Calculated properties

ScGa7N8 [Cm]
functional: r2SCAN meta-GGA
total spin moment: 0.00 μB/formula unit

HfTi3N4 [R-3m]
functional: r2SCAN meta-GGA
total spin moment: 0.00 μB/formula unit